DFT (PBE) gives Ga₃PtRhLa (No. 187) a total magnetic moment per formula unit of 0.00 μB.
DFT (PBEsol) predicts that Cu₂PtFe (No. 99) (remark: another spin order may be lower) has a total magnetic moment per formula unit of 2.96 μB.
r2SCAN+rVV10 gives CrRbI₂F₂ (No. 123) a total magnetic moment per formula unit of 0.00 μB.
PBEsol+U+SOC gives BiGd₂O₂ (No. 139) (remark: other calculations of this phase find no net moment) a total magnetic moment per formula unit of 13.93 μB.
DFT (PBEsol) predicts that Mo2PtCo (P3m1) (remark: another spin order may be lower) has a total magnetic moment per formula unit of 0.62 μB.
r2SCAN meta-GGA predicts that Cu₆BiO₈Br (No. 225) has a total magnetic moment per formula unit of 0.00 μB.
r2SCAN meta-GGA gives InMg₂C (No. 156) a total magnetic moment per formula unit of 0.00 μB.
r2SCAN meta-GGA predicts that ZrZn₂O₄ (No. 12) has a total magnetic moment per formula unit of 0.00 μB.
WC gives HfTiF6 (Fm-3m) (remark: other calculations of this phase find no net moment) a total magnetic moment per formula unit of 2.0 μB.
DFT (PBEsol) predicts that EuCu2Al (R-3m) (remark: another spin order may be lower) has a total magnetic moment per formula unit of 7.06 μB.
DFT-LDA gives Rb2CuCl4 (Cmce) (remark: in its own antiferromagnetic order) a total magnetic moment per formula unit of 0.00 μB.
r2SCAN meta-GGA gives LiCuVO4 (Imma) a total magnetic moment per formula unit of 0.00 μB.
r2SCAN meta-GGA predicts that Ag₅La₄Ba (No. 123) has a total magnetic moment per formula unit of 0.00 μB.
r2SCAN meta-GGA gives Re₂La₃O₁₀ (No. 12) a total magnetic moment per formula unit of 0.00 μB.
r2SCAN meta-GGA predicts that Ti₂NiMgO₆ (No. 146) (remark: other calculations of this phase find no net moment) has a total magnetic moment per formula unit of 2.0 μB.
r2SCAN meta-GGA gives Li2Se (Pnma) a total magnetic moment per formula unit of 0.00 μB.
r2SCAN meta-GGA gives Co₅Mg₂B₄ (No. 69) a total magnetic moment per formula unit of 0.82 μB.
r2SCAN meta-GGA gives Be₂MgLa₂Si₂O₁₀ (No. 14) a total magnetic moment per formula unit of 0.00 μB.
r2SCAN meta-GGA gives Ga₄Co₃ (No. 119) a total magnetic moment per formula unit of 0.00 μB.
DFT (PBEsol) gives AlMnIr₂ (No. 123) (remark: other calculations of this phase find no net moment) a total magnetic moment per formula unit of 4.13 μB.
DFT-LDA gives CoAs₂O₆ (No. 162) (remark: not the ground state) a total magnetic moment per formula unit of 3.00 μB.
r2SCAN meta-GGA predicts that Pd₃MgH (No. 221) has a total magnetic moment per formula unit of 0.00 μB.
DFT-LDA predicts that Zr2CrN (R-3m) (remark: another spin order may be lower) has a total magnetic moment per formula unit of 2.52 μB.
r2SCAN meta-GGA predicts that ZnLaSi (No. 187) has a total magnetic moment per formula unit of 0.00 μB.
r2SCAN+rVV10 predicts that ScHf2Ge4VSe12 (C2) has a total magnetic moment per formula unit of 0.00 μB.
r2SCAN meta-GGA gives NiAuC₃N₃ (No. 11) a total magnetic moment per formula unit of 0.00 μB.
HISS predicts that GdAgO (P4/nmm) (remark: another spin order may be lower) has a total magnetic moment per formula unit of 7.03 μB.
r2SCAN meta-GGA predicts that Ca2PtSi (P21/m) has a total magnetic moment per formula unit of 0.00 μB.
r2SCAN+rVV10 predicts that AgLuOSe (No. 166) has a total magnetic moment per formula unit of 0.00 μB.
r2SCAN+rVV10 predicts that NaK₄As₂ (No. 166) (remark: the magnetic order is undecided) has a total magnetic moment per formula unit of 1.00 μB.
revPBE gives Cr₂CdSe₄ spinel a total magnetic moment per formula unit of 6.00 μB.
r2SCAN+rVV10 predicts that In₃CdO₅F (No. 24) has a total magnetic moment per formula unit of 0.00 μB.